GGA-PBEsol run on ZrTi2VGe2 (P4mm) finished: conventional cell volume (6 atoms) = 97.24 Å³, volume per atom = 16.21 Å³
r²SCAN run on ZnPb2Sn2Te5 (R3m) (remark: doubtful: this method may have relaxed the cell to another structure than the given one) finished: conventional cell volume (hexagonal axes, Z = 3) = 990.5 Å³, volume per atom = 33.02 Å³
HSE run on Ba₃Fe₂TiO₉ (P6₃mc) finished: conventional cell volume = 387.6 Å³, number of formula units Z = 2, volume per atom = 12.92 Å³
GGA-PBE run on BaAu₂Ge₂ (I4/mmm) finished: conventional cell volume (Z = 2) = 234.8 Å³
MACE-MPA-0 (machine-learned potential) run on ScYSi₂O₇ (C2) finished: conventional cell volume (Z = 2) = 275.8 Å³
AM05 run on In (I4/mmm) finished: conventional cell volume = 51.98 Å³, number of atoms in the cell = 2
TM run on benitoite-type BaSi₄O₉ finished: conventional cell volume (28 atoms) = 345.0 Å³
GGA-PBEsol run on Na2AcLaSe4 (P2/m) finished: conventional cell volume (8 atoms) = 229.3 Å³
GGA-PBEsol run on CoAl₆Sn₂ (P-62m) finished: conventional cell volume = 162.3 Å³, number of atoms in the cell = 9
r²SCAN+U run on NaFeO₂ (P2₁/c) finished: conventional cell volume = 432.0 Å³, number of atoms in the cell = 32
PBE+D3(BJ) run on W₂MoS₃Se₃ (Cm) finished: conventional cell volume (18 atoms) = 334.8 Å³
HSE run on Pb₄O₇ (R-3) finished: conventional cell volume (hexagonal axes) = 1181 Å³, number of formula units Z = 6